DFT results

At the DFT (r2SCAN) level, Ta8B11 (tantalum boride) (Imm2) shows an ω_p of 4.16 eV, a r.m.s. Fermi speed of 5.47 ×10⁵ m/s, a product of resistivity and mean free path of 16.5 ×10⁻¹⁶ Ω m², a lowest free-carrier plasma energy of 3.82 eV, a max. plasma freq. of 4.53 eV and a best-axis ρλ of 13.7 ×10⁻¹⁶ Ω m².